First-principles data

We ran an independent-particle absorption spectrum (r²SCAN+rVV10, shifted to HSE06's gap) on Al2GeSe [#122] (gap: HSE06, wavelength: 589, thickness: 500) and found that its theoretical blueshift of the optical absorption onset from the electronic band gap is 0.65 eV, its real refractive index (589 nm) is 3.44 and its birefringence at a wavelength of 589 nm is 0.100. When NaCa6GdF16 [P-6m2] (gap: HSE06, wavelength: 589, thickness: 500) is calculated with an independent-particle absorption spectrum (r²SCAN, shifted to HSE06's gap), the theoretical blueshift of the optical absorption onset from the electronic band gap is 0.33 eV, the real refractive index (589 nm) is 1.51 and the birefringence at a wavelength of 589 nm is 0.038. We ran an independent-particle absorption spectrum (r²SCAN, shifted to HSE06's gap) on HgK2SnTe4 [#121] (gap: HSE06, wavelength: 589, thickness: 500) and found that its theoretical blueshift of the optical absorption onset from the electronic band gap is 0.55 eV, its real refractive index (589 nm) is 3.56 and its birefringence at a wavelength of 589 nm is 0.583.